{"compound": "ZnHgS2", "space_group": "Pna21, no. 33", "method": "r2SCAN", "unit cell volume [Å³]": 360.3, "number of atoms in the cell": 16}